First-principles data

## Zr2ON2 (P1), Co substitutional on Zr (Co_Zr), site 1a at 0.53 0.27 0.33
r2SCAN with HSE06 band edges results
(+/2+) level relative to the valence band maximum: 0.40 eV
(+/2+) level's depth below the conduction band minimum: 2.25 eV
(0/+) level relative to the valence band maximum: 0.80 eV
(0/+) level's depth below the conduction band minimum: 1.85 eV
(-/0) level relative to the valence band maximum: 0.98 eV
(-/0) level's depth below the conduction band minimum: 1.67 eV

## Sc2WB6 (P6/mmm)
DFT (PBEsol) results
calculated bandgap energy: 0.0 eV

## CCl3F3Sn (C2/m)
HSE06+BSE results
binding energy of the lowest Q = 0 exciton: 2.289 eV
lowest bright exciton energy: 3.186 eV
real part of the complex refractive index at 589 nm with excitonic effects: 1.728

## amorphous Si0.57Hf0.43O1.26N0.49 on Si(001)
r2SCAN with dielectric-dependent hybrid r2SCAN band edges results
remark: a learned potential made the glass; this method failed its lab check
valence-band offset (Si minus Si0.57Hf0.43O1.26N0.49): 2.92 eV
CBM of Si0.57Hf0.43O1.26N0.49 above the VBM of Si: 3.03 eV

## Pb2NbO2(SeO3)2Cl(001) surface (P2_1), Cl termination above Pb and O, from the bulk band edges
HSE06 hybrid DFT results
E_vac − E_CBM: 4.0 eV

## CmClF2 (Cmcm)
r2SCAN meta-GGA results
electron band mass: 16.00 mₑ

## Na2LiInI4 (Cmcm)
r2SCAN+rVV10 results
ΔH_f: -1.2 eV atom⁻¹

## FrAu (Pm-3m)
r2SCAN meta-GGA results
ΔH_f: -0.3 eV atom⁻¹

## TiO2 (101) [I4_1/amd] on a cubic BaTe (100) substrate
r2SCAN+rVV10 results
work of separation (WoS): 0.825 J/m^2
shortest nearest-neighbour distance across the interface: 2.56 Å
interfacial dipole shift: 0.895 eV

## Ag3ZnGaAl (P2_1/m)
r2SCAN meta-GGA results
C46: -6.4 GPa

## Sc3CNS (P-3m1)
r2SCAN meta-GGA results
mean Bader basin volume V_Bader of Sc: 9.5 Å3
mean Bader basin volume V_Bader of C: 17.2 Å3
mean Bader basin volume V_Bader of N: 15.4 Å3
mean Bader basin volume V_Bader of S: 22.4 Å3

## Ti2CoPt2Si4 (P-3m1)
r2SCAN meta-GGA results
bulk modulus: 171 GPa

## RbScAu2Sb2 (P-3m1), 121Sb Mössbauer spectrum
r2SCAN+rVV10 results
Sb IS vs. InSb: 0.55 mm/s
electric quadrupole interaction parameter eQV_zz for antimony: 6.62 mm/s
Sb-site V_zz: -15.1 ×10²¹ V/m²
asymmetry parameter of the electric field gradient at Sb: 0.00

## V6PdGe (Pm-3)
r2SCAN meta-GGA results
plasma frequency: 1.91 eV
Fermi-surface rms average of v_F: 1.29 ×10⁵ m/s
ρ_0 × λ: 19.4 ×10⁻¹⁶ Ω m²

## Ni3Cu7 (C2/m), +3% biaxial strain in the (010) plane
vdW-DF2 results
density of states N(E) averaged over approximately E_F ± 0.2 eV: 0.586 states/eV per atom

## Hf3MnNi12 (P4/mmm)
r2SCAN meta-GGA results
saturation magnetisation μ_0M_s: 0.33 T
spin polarization at the Fermi level: -23 %